First-principles data

Within GGA-PBEsol, As1 Pd1 Se1 [P213, no. 198] is found to have a G of 40 GPa and a Young's modulus of 108 GPa.
Li3PuN3 (lithium plutonium nitride) [I4/mmm, no. 139] was studied in r²SCAN, where its average volume per atom equals 11.5 A^3/atom.
YbTe2 (ytterbium telluride) [P4/nmm, no. 129] was studied in r²SCAN+rVV10, where its number of 5d electrons per ytterbium atom in filled states equals 1.9, its number of 4f electrons per ytterbium atom in filled states equals 13.6, its mean energy of the filled ytterbium 4f states measured from the Fermi level equals -0.77 eV, its number of 5s electrons per tellurium atom in filled states equals 1.7, its mean energy of the filled tellurium 5s states measured from the Fermi level equals -11.02 eV and its number of 5p electrons per tellurium atom in filled states equals 4.3.
BaSr2Mg2Ga2 [R-3m] was studied in r²SCAN, where its zz component of the Ba electric-field-gradient tensor in its principal axis system equals -3.44 ×10²¹ V/m², its η of the EFG at Ba equals 0.00, its unsigned quadrupole coupling constant (QCC) of Ba equals 19.7 MHz, its highest NQR transition frequency for Ba equals 9.83 MHz, its zz component of the Sr electric-field-gradient tensor in its principal axis system equals 3.42 ×10²¹ V/m² and its η of the EFG at Sr equals 0.00.
Within r²SCAN+rVV10, ScB2(10-11) [P6/mmm]/Si2CN4(100) [Aea2] (remark: this method failed a lab check: work of separation) is found to have an ideal work of separation (W_sep) of 2.12 J/m^2.
Within HSE06 + SOC, ordered Mg0.5Cd0.5SnAs2 [I-4, no. 82] is found to have an intrinsic thermopower at 600 K of -498 μV K⁻¹ and an intrinsic thermopower at 900 K of -321 μV K⁻¹.
CrAg5 [Cmmm] was studied in GGA-PBEsol, where its average DOS within approximately ±0.2 eV of the Fermi level equals 0.356 states/eV per atom, its spin polarization around the Fermi energy equals -10.43 % and its largest on-site spin moment equals 3.722 Bohr magnetons.
Electrons in YCoO3 [Pnma] was studied in r²SCAN+U + SOC, where its peak thermoelectric power factor per relaxation time at 300 K equals 27 ×10¹⁰ W/(m K² s), its peak thermoelectric power factor per relaxation time at 600 K equals 61 ×10¹⁰ W/(m K² s) and its peak thermoelectric power factor per relaxation time at 900 K equals 84 ×10¹⁰ W/(m K² s).
Within r²SCAN, Mg3RhPd2In3 [P-62m] is found to have a R(450 nm) of 51 %, a R(550 nm) of 59 %, a R(633 nm) of 67 % and a R(650 nm) of 68 %.
the Ti-Mo-Au compound Ti2MoAu2 [Cmmm, no. 65] was studied in r²SCAN, where its average volume per atom equals 17.2 A^3/atom.
Within r²SCAN, B1 Li2 Na1 O8 P2 [P-1, no. 2] is found to have a C45 of -2.4 GPa, a C46 of -3.2 GPa and a C56 of 0.6 GPa.
LuSc3N4 (lutetium scandium nitride) [P-6m2, no. 187] was studied in GGA-PBEsol, where its E_f equals -1.90 eV/atom.
Within r²SCAN+D3(BJ), the (110) surface of tetragonal GeP [I4mm] (5.0 Å film) is found to have a γ_surf of 0.69 J/m^2.
YCu4Si2 (yttrium copper silicide) [P42/mnm, no. 136] was studied in r²SCAN, where its average volume per atom equals 14.3 A^3/atom.
Within r²SCAN+rVV10, S1 Sc1 Se2 [Cmcm, no. 63] is found to have an imaginary part of the interband dielectric function at 3 eV of 6.3 and an imaginary part of the interband dielectric function at 5 eV of 9.2.
Within r²SCAN, the Nb-V-Mo compound Nb2VMo2 [R-3m, no. 166] is found to have a CIELAB lightness L* of 83, a redness (a*) of 0.00, a yellowness (b*) of 1 and a chroma C* of 1.